formula & theory & magnetic moment [μB per formula unit] \\
\hline
delafossite-type NbCuN₂ & SCAN & 0.00 \\